Task: estimate the DFT (r2SCAN) result for InN2Ti2 [P4/nmm].
Answer: bulk modulus K 121 GPa

Task: estimate the DFT (r2SCAN) result for Cu4Zn4Zr3 [Immm].
Answer: absorption cross section per unit volume of a small sphere in water from 400 to 700 nm 16 μm²/μm³ and absorption cross section per unit volume of a small sphere in water from 700 to 1350 nm 4.8 μm²/μm³

Q: What does r2SCAN+rVV10 give for Y2C electride [R-3m]?
A: The net spin moment is 0.09 μ_B/atom.

Q: What does r2SCAN+rVV10 give for C6H5Cl2NaO4S [P21/c]?
A: The electron effective mass along the b axis is 2.1 m_0 and the me*[001] is 12 m_0.

Q: What does r2SCAN shifted to the HSE06 gap give for Ca2MnP2 [Ibam]?
A: The index of refraction for a-polarized light (589 nm) is 3.51, the index of refraction along b at a wavelength of 589 nm is 3.28 and the refractive index along the c axis at 589 nm is 3.62.

Task: estimate the HISS result for BaCu2P2 [P4/nmm].
Answer: density of states within about 0.2 eV of the Fermi energy 0.298 states/eV per atom

Task: estimate the DFT (r2SCAN) result for Al5SrY4 [P4/mmm].
Answer: absorption cross section per unit volume of a small sphere in water from 400 to 700 nm 14 μm²/μm³ and absorption cross section per unit volume of a small sphere in water from 700 to 1350 nm 3.5 μm²/μm³

Q: What does r2SCAN+rVV10 give for C6H6CuN8O4(10-1) surface [P21/c] (terminated by OH over N)?
A: The surface energy is 0.29 J/m^2.